Computed values

[r2SCAN meta-GGA] NaZnSnSb(20-1) surface (No. 4): γ_surf = 0.4 J/m2
[r2SCAN meta-GGA] La3AlTiS7 (No. 173): me*[001] = 0.51 m_e
[r²SCAN+rVV10] Ba2NiAs2 (No. 12): elastic modulus c11 = 92.5 GPa, elastic modulus c12 = 28.0 GPa, elastic modulus c13 = 33.8 GPa, elastic modulus c22 = 94.7 GPa, elastic modulus c23 = 29.5 GPa, elastic modulus c33 = 88.2 GPa
[r2SCAN meta-GGA] RuBe2 (No. 194): percentage change in lattice constant a for a volume change of 1% = 0.33, percent change in lattice parameter c per 1% change in volume = 0.34
[r2SCAN meta-GGA] PtAg2Zn6 (No. 15): shortest Pt–Zn bond length = 2.57 Å, Zn–Zn nearest-neighbor distance = 2.60 Å, shortest Ag–Zn bond length = 2.68 Å
[r2SCAN meta-GGA] K3YSi2O7 (P63/mmc): E above hull = 0.0 meV per atom, cohesive energy of the solid = 5.70 eV atom⁻¹, theoretical density = 3.05 g/cm^3
[r2SCAN meta-GGA] La3Pd2Ge7 (No. 10): principal EFG component Vzz at the Pd site = -1.45 ×10²¹ V/m², EFG asymmetry parameter η at the Pd site = 0.87, magnitude of the Pd quadrupole coupling constant = 23.1 MHz, highest pure quadrupole resonance frequency of palladium = 6.24 MHz
[r2SCAN meta-GGA] LiSmMo2O8 (I-4), (114) surface (remark: perhaps lowered by a distortion): γ_surf = 0.6 J/m2
[DFT (PBEsol)] NbRu5Si4 (No. 123): lowest zone-center optical phonon frequency (negative if imaginary) = 41.76 cm^-1
[r²SCAN+rVV10] InGaO3(0001) (P63/mmc) covered by GaN(0001)A (P63mc): work per unit area to separate the interface into two free surfaces = 2.64 J/m2, minimum atom–atom distance between film and substrate = 1.79 Å, interface dipole potential step ΔV = -0.20 eV
[r2SCAN meta-GGA] Cu2In2Se3S (No. 5), excess electron self-trapped as a small polaron (remark: no self-trapped carrier was found): E_trap = 0.00 eV
[r²SCAN with HSE06 band edges] SnGe3O8 (No. 71), Ce substituting for Sn (Ce_Sn), at the allowed chemical potentials that minimize its formation energy: formation energy (EF = Eg/2) = 2.67 eV